{"formula": "orthorhombic BaLaCuS₂Te", "sg": "Cmcm, #63", "xc": "hybrid DFT (HSE06)", "cell volume (24 atoms) [Å³]": 717.0}
{"formula": "trigonal W₂MoGeC₄", "sg": "P3m1, #156", "xc": "r2SCAN-L", "conventional cell volume (8 atoms) [Å³]": 101.7, "volume per atom [Å³]": 12.71}